- Cu2AuSi (Pmm2): DFT-r2SCAN colour CIELAB (L*) 84, colour CIELAB (a*) 5, colour CIELAB (b*) 10, colour CIELAB (C*) 11
- Sn6TeSe2S3 (C2/m): r²SCAN+rVV10 colour CIELAB (L*) 78, colour CIELAB (a*) 0.00, colour CIELAB (b*) 2, colour CIELAB (C*) 2
- Ca2Zn16Al (R3m): DFT-r2SCAN colour CIELAB (L*) 87, colour CIELAB (a*) -2, colour CIELAB (b*) -2, colour CIELAB (C*) 3
- Ca7Rh20B14 (Fmmm): DFT-r2SCAN colour CIELAB (L*) 75, colour CIELAB (a*) -1, colour CIELAB (b*) 7, colour CIELAB (C*) 7
- BaGaAsF (P4/nmm): DFT-r2SCAN colour CIELAB (L*) 68, colour CIELAB (a*) -7, colour CIELAB (b*) 0.00, colour CIELAB (C*) 7
- Ga6Al7 (C2/m): DFT-r2SCAN colour CIELAB (L*) 96, colour CIELAB (a*) 0.00, colour CIELAB (b*) 0.00, colour CIELAB (C*) 0.00
- TiNb5 (Cmmm): DFT-r2SCAN colour CIELAB (L*) 78, colour CIELAB (a*) 2, colour CIELAB (b*) -1, colour CIELAB (C*) 2
- Co (P6/mmm): DFT-r2SCAN colour CIELAB (L*) 86, colour CIELAB (a*) 1, colour CIELAB (b*) 2, colour CIELAB (C*) 2